Calculations on LaIr2SnSb [P4/nmm] with r²SCAN yield an occupation n_5p per Sb atom of 3.2 and a band center ε_5p − EF of occupied Sb states of -4.39 eV.
With r²SCAN, we obtain for ZrTi2As [Cmcm] an occupation n_4p per As atom of 3.9 and a band center ε_4p − EF of occupied As states of -4.13 eV.
Calculations on Sr2Pd6SnAs [R-3m] with r²SCAN yield an occupation n_4d per Pd atom of 9.4, a band center ε_4d − EF of occupied Pd states of -2.91 eV, an occupation n_5s per Sn atom of 1.4, a band center ε_5s − EF of occupied Sn states of -8.37 eV, an occupation n_5p per Sn atom of 3.0 and a band center ε_5p − EF of occupied Sn states of -3.11 eV.
With r²SCAN, we obtain for CeRhSi2 [Cmcm] an occupation n_5d per Ce atom of 2.3, a band center ε_5d − EF of occupied Ce states of -2.58 eV, an occupation n_4f per Ce atom of 1.1, a band center ε_4f − EF of occupied Ce states of -0.43 eV, an occupation n_4d per Rh atom of 8.4 and a band center ε_4d − EF of occupied Rh states of -3.18 eV.
Calculations on Ti6FeGa2 [P-62m] with r²SCAN yield an occupation n_3d per Ti atom of 2.9, a band center ε_3d − EF of occupied Ti states of -1.33 eV, an occupation n_3d per Fe atom of 6.9, a band center ε_3d − EF of occupied Fe states of -2.06 eV, an occupation n_4s per Ga atom of 1.2 and a band center ε_4s − EF of occupied Ga states of -6.52 eV.
Calculations on Hf3Zr3TaN8 [R-3m] with r²SCAN yield an occupation n_2p per N atom of 4.1 and a band center ε_2p − EF of occupied N states of -5.12 eV.
Calculations on BaIn6Sn2 [P4/mmm] with r²SCAN yield an occupation n_5s per Sn atom of 1.5, a band center ε_5s − EF of occupied Sn states of -7.08 eV, an occupation n_5p per Sn atom of 3.0 and a band center ε_5p − EF of occupied Sn states of -2.53 eV.
With r2SCAN+rVV10, we obtain for Ba4H4ICl3 [P4mm] an occupation n_5p per Ba atom of 6.0, a DOS-weighted average of E − E_VBM over occupied Ba 5p states of -11.42 eV, an occupation n_1s per H atom of 1.7, a DOS-weighted average of E − E_VBM over occupied H 1s states of -0.59 eV, an occupation n_5p per I atom of 5.7 and a DOS-weighted average of E − E_VBM over occupied I 5p states of -1.68 eV.